With r²SCAN+rVV10, we obtain for PuBr3-type AmBr3 a net moment per formula unit of 6.0 μB.
With HSE06 hybrid DFT, we obtain for CuSc5O8 (space group C2) a net moment of 0.00 μB/formula unit.
With r2SCAN meta-GGA, we obtain for Sc12Co6Al (space group Im-3) a total spin moment of 0.91 μB per formula unit.
Calculations on NiOsO4 (space group Cmcm) with r2SCAN meta-GGA yield a total magnetic moment per formula unit of 0.00 μB.
With r²SCAN+rVV10, we obtain for Na3BiO(OH)4·2H2O (space group P-1) a net moment of 0.00 μB/formula unit.
With DFT (PBEsol), we obtain for MoCo5Pt6 (space group Immm) (remark: another spin order may be lower) a magnetic moment per formula unit of 9.02 μB.
With r2SCAN meta-GGA, we obtain for Ba2Co2Ge2C (space group P-1) a magnetic moment of 0.00 μB/formula unit.
With DFT (PBEsol), we obtain for FeCo3Pt2Ni6 (space group Immm) (remark: another spin order may be lower) a total spin moment of 12.64 μB per formula unit.
With r2SCAN meta-GGA, we obtain for Hf3ZrZnGa11 (space group P4mm) a total spin moment of 0.00 μB per formula unit.
Calculations on Y2Co3Ru2B4 (space group Fmmm) with DFT (PBE) yield a magnetic moment of 0.00 μB per formula unit.
With r²SCAN+U, we obtain for ZnMnO(PO4) (space group C2/c) a magnetic moment per formula unit of 0.00 μB.
Calculations on Ho2MgTe4 (space group Fd-3m) with r2SCAN meta-GGA (remark: 4f moments left out) yield a total magnetic moment of 0.00 μB per formula unit.
Calculations on MnCl2 (space group I-42d) with r²SCAN+U+rVV10 yield a magnetic moment of 0.00 μB per formula unit.
With r2SCAN meta-GGA, we obtain for K2Zn2AlAs3 (space group Pm) a magnetic moment per formula unit of 0.00 μB.
With r²SCAN+rVV10, we obtain for C10H11Cl5N2Re (space group P2_1/m) a net magnetisation of 0.00 μB per formula unit.
With r²SCAN+rVV10, we obtain for GaGe2Bi (space group I-42d) a total magnetic moment per formula unit of 0.00 μB.